DFT results

Formula  Symmetry  Method  Result
Bi₂Te  No. 164  LDA  unit-cell volume 395.9 Å³; number of atoms in the cell 12
Sc₄LiMg  No. 2  HSE06  unit-cell volume 281.7 Å³; number of formula units Z 2; volume per atom 23.47 Å³
normal spinel Mg2TiO4  Fd-3m  PBEsol  unit-cell volume 588.6 Å³; number of atoms in the cell 56
Cd₂SSe  No. 160  rVV10  unit-cell volume (hexagonal axes) 275.2 Å³; number of formula units Z 3